{"formula": "Cu2Hg2Sc2TeS5", "sg": "P1, triclinic", "xc": "PBEsol", "electron effective mass [m_e]": 0.27}
{"formula": "Ag3MnO4", "sg": "C2/m, monoclinic", "xc": "r2SCAN+U", "electrons per atom (filled shells, Ag 4d)": 9.7, "band centre from the Fermi level (filled shells, Ag 4d) [eV]": -3.25, "electrons per atom (filled shells, Mn 3d)": 4.8, "band centre from the Fermi level (filled shells, Mn 3d) [eV]": -4.66, "electrons per atom (filled shells, O 2p)": 5.0, "band centre from the Fermi level (filled shells, O 2p) [eV]": -3.75}
{"formula": "Hf3Cu4Si6", "sg": "I4/mmm", "xc": "r2SCAN", "resistivity times mean free path along worst axis [×10⁻¹⁶ Ω m²]": 45.5}
{"formula": "K2Fe(SeO4)2·2H2O", "sg": "P-1, triclinic", "xc": "HSE06", "sizes of the largest moments within atomic spheres (Fe) [μB]": 3.50}
{"formula": "Na3PuS4", "sg": "P2/c, monoclinic", "xc": "r2SCAN", "formation energy [eV/atom]": -1.45}
{"formula": "As2Te5", "sg": "C2/m", "xc": "r2SCAN+rVV10", "remark": "may be too low, without LO-TO splitting", "highest phonon frequency [cm-1]": 207}
{"formula": "RbKS", "sg": "Pnma, orthorhombic", "case": "point defect Ba(Rb), in the growth limit that most favours this defect", "xc": "r2SCAN+rVV10 with HSE06 band edges", "formation energy with Fermi level at valence band top (charge +1) [eV]": -2.04, "formation energy with Fermi level at valence band top (charge 0) [eV]": 1.30}
{"formula": "La4RhPt", "sg": "P21/m, monoclinic", "xc": "r2SCAN", "states at the Fermi level [per eV per atom]": 1.00}
{"formula": "rhombohedral BaBiO3", "xc": "HSE06", "calculated band gap [eV]": 0.76}
{"formula": "YNi2In", "sg": "Pmma, orthorhombic", "xc": "r2SCAN+rVV10", "density [g/cm³]": 7.66, "energy above competing phases [meV/atom]": -7, "cohesive energy [eV/atom]": 4.67, "states at Fermi level [per eV per atom]": 0.68}
{"formula": "B2 FeSi", "xc": "r2SCAN", "resistivity rise at 300 K [% per K]": 0.38, "resistivity at 77 K [μΩ cm]": 1.9, "resistivity of 8nm wire along best of three axes at 300 K [μΩ cm]": 86, "current weighted mean free path at 300 K [nm]": 69, "Drude lifetime at 300 K [fs]": 79, "electronic thermal conductivity by Wiedemann Franz at 300 K [W/(m K)]": 59}
{"formula": "MgZr3", "sg": "I4/mmm", "xc": "r2SCAN", "volume [Å³/atom]": 22.5}